formula & space group & theory & result \\
\hline
cubic elemental tantalum & Im-3m, cubic & EAM (force field) & cell volume V (2 atoms) 36.02 Å³; volume per atom 18.01 Å³ \\
monoclinic mercuric molybdate & C2/c, monoclinic & DFT (r2SCAN) & cell volume V (24 atoms) 330.7 Å³; volume per atom 13.78 Å³ \\
rhombohedral Ga$_5$N$_2$As$_2$Sb & R3m, rhombohedral & r2SCAN+D3(BJ) & cell volume V (hexagonal axes, Z = 3) 560.8 Å³; volume per atom 18.69 Å³ \\
orthorhombic tricesium phosphate & Pnma, orthorhombic & DFT (r2SCAN) & cell volume V (32 atoms) 699.5 Å³ \\
orthorhombic CuNi$_2$FeO$_4$ & Cmmm, orthorhombic & r2SCAN+U & cell volume V (32 atoms) 304.6 Å³ \\
monoclinic SrAu$_4$S$_3$ & P2$_1$/m, monoclinic & DFT (r2SCAN) & cell volume V 1921 Å³; number of formula units Z 10 \\
rhombohedral SrNiCl$_6$ & R-3m, rhombohedral & DFT (r2SCAN) & cell volume V (hexagonal axes) 584.6 Å³; number of formula units Z 3; volume per atom 24.36 Å³ \\
trigonal FrAl(SO$_4$)$_2$ & P-3, trigonal & DFT (r2SCAN) & cell volume V 181.0 Å³; number of atoms in the cell 12; volume per atom 15.08 Å³ \\
CoNi4Si10 & I4/mmm & DFT (PBE) & cell volume V (Z = 2) 397.7 Å³ \\
rhombohedral CsIr(SO$_4$)$_2$ & R-3, rhombohedral & hybrid DFT (HSE06) & cell volume V (hexagonal axes) 549.7 Å³; number of atoms in the cell 36 \\
tetragonal Sc$_5$SiSe$_4$ & I4/m, tetragonal & DFT (PBEsol) & cell volume V 394.2 Å³; number of formula units Z 2; volume per atom 19.71 Å³ \\
monoclinic Cs$_2$Li$_3$I$_5$ & C2/m, monoclinic & DFT (PBEsol) & cell volume V 745.9 Å³; number of formula units Z 2 \\
Te7Br2 & C2/m & rev-vdW-DF2 & cell volume V 588.1 Å³; number of atoms in the cell 18; volume per atom 32.67 Å³ \\
monoclinic Li$_4$SO$_3$H$_4$ & Pm, monoclinic & PBEsol+D3(BJ) & cell volume V 108.4 Å³; number of atoms in the cell 12 \\
tetragonal NbTiZnIn & P4mm, tetragonal & DFT (r2SCAN) & cell volume V 69.30 Å³; number of atoms in the cell 4 \\
Nb3Mn8Si & P3m1 & DFT (r2SCAN) & cell volume V 165.5 Å³; number of atoms in the cell 12 \\
wurtzite indium mononitride & P6$_3$mc, hexagonal & DFT (r2SCAN) & cell volume V (Z = 2) 62.28 Å³; volume per atom 15.57 Å³ \\
rhombohedral Nb$_3$Mo$_3$PbGe & R3, rhombohedral & HSE12 & cell volume V (hexagonal axes, Z = 3) 400.6 Å³ \\
tetragonal TaNbCo$_2$Ge$_2$ & P-4m2, tetragonal & DFT (r2SCAN) & cell volume V 91.00 Å³; number of formula units Z 1; volume per atom 15.17 Å³ \\
orthorhombic RuWCN & Pmm2, orthorhombic & MACE-MPA-0 (machine-learned potential) & cell volume V 39.29 Å³; number of atoms in the cell 4 \\
triclinic Ni$_2$HTeO$_6$ & P1, triclinic & DFT (r2SCAN) & cell volume V 109.9 Å³; number of atoms in the cell 10; volume per atom 10.99 Å³ \\
orthorhombic TaRuP$_2$ & Pmm2, orthorhombic & DFT (PBE) & cell volume V (4 atoms) 58.65 Å³; volume per atom 14.66 Å³ \\
Ag3Cu & P4/mmm & MS0 & cell volume V (4 atoms) 61.95 Å³; volume per atom 15.49 Å³ \\
tetragonal Sc$_4$BiTe$_2$Se & I4/mmm, tetragonal & SOGGA & cell volume V (Z = 2) 376.9 Å³ \\